First-principles data

Formula; Symmetry; Functional; Lattice thermal conductivity along the most conductive direction at 300 K (BTE, r2SCAN) [W/m-K]
CsLi2BS3; Pnma; r2SCAN; 0.67